* CdInBr₃ (Pnma): r2SCAN+rVV10 unit cell volume 589.0 Å³, number of atoms in the cell 20
* Ti₄CoSi (I422): PBEsol unit cell volume (Z = 2) 176.2 Å³
* Zn2H4C(CO3)(OH)2 (Cmm2): r2SCAN unit cell volume (Z = 2) 318.9 Å³
* Rb₂CrF₆ (Fm-3m): r2SCAN+U unit cell volume 612.0 Å³, number of formula units Z 4, volume per atom 17.00 Å³
* MgIn₂ (Cmmm): r2SCAN unit cell volume 285.2 Å³, number of atoms in the cell 12, volume per atom 23.77 Å³
* Ba₂SrMgS₄ (P2/m): PBEsol unit cell volume 215.0 Å³, number of atoms in the cell 8, volume per atom 26.88 Å³
* TiGe₂ (P6₂22): PET-MAD-S 1.6 (machine-learned potential) unit cell volume (Z = 3) 142.3 Å³
* Ga₅P₂As₃ (R3m): PET-OMat-S (machine-learned potential) unit cell volume (hexagonal axes) 678.1 Å³, number of formula units Z 3
* VW (Fd-3m): OFR2 unit cell volume (Z = 8) 230.9 Å³
* B1 KCl: PBEsol unit cell volume 241.0 Å³, number of atoms in the cell 8, volume per atom 30.12 Å³
* Ni₂Sn₃ (P-3m1): PBEsol unit cell volume (Z = 1) 93.04 Å³, volume per atom 18.61 Å³
* Nb2Mn3Ru (C2/m): r2SCAN unit cell volume 178.3 Å³, number of atoms in the cell 12